First-principles data

Q: What does r2SCAN give for BaAu6In4 in #174?
A: The total magnetic moment per formula unit is 0.00 μ_B.

Q: What does r2SCAN give for Na2HgCdF8 in #2?
A: The total magnetic moment per formula unit is 0.00 μ_B.

Task: estimate the r2SCAN result for Er2NiH6 in #139 (remark: 4f moments left out).
Answer: total magnetic moment per formula unit 0.00 μ_B

Q: What does r2SCAN give for FeIr2Zn in #225?
A: The total magnetic moment per formula unit is 4.25 μ_B.

Task: estimate the r²SCAN+rVV10 result for NbNi8InGa6 in Pm-3m.
Answer: total magnetic moment per formula unit 0.00 μ_B

Task: estimate the HSE06 result for Li5VO2F4 in #164.
Answer: total magnetic moment per formula unit 0.00 μ_B

Task: estimate the r²SCAN+rVV10 result for Nb5S8 in #149 (remark: the magnetic order is undecided).
Answer: total magnetic moment per formula unit 0.38 μ_B

Q: What does optB86b-vdW give for Ni2Mo3O8 in #186?
A: The total magnetic moment per formula unit is 4.00 μ_B.

Q: What does PBEsol give for Fe3VN4 in P-43m?
A: The total magnetic moment per formula unit is 0.00 μ_B.

Q: What does r2SCAN give for Na2CdO2 in Iba2?
A: The total magnetic moment per formula unit is 0.00 μ_B.

Q: What does PBEsol give for L10 MnGa in #123 (remark: other calculations of this phase find no net moment)?
A: The total magnetic moment per formula unit is 2.40 μ_B.

Q: What does PBEsol give for A15 Nb3Sb?
A: The total magnetic moment per formula unit is 0.00 μ_B.